Computed values

| Compound | Symmetry | Functional | Mean atomic volume [Å3/atom] |
|---|---|---|---|
| NbCo3Al2 | P4/mmm | HSE06 hybrid DFT | 12.0 |